* rhombohedral La₂Ni₁₆Zn intermetallic (R3m): r²SCAN + SOC κ (magnetic hardness) 2.83, theoretical (BH)_max 22 kJ/m³, spin contribution to the magnetization 0.33 T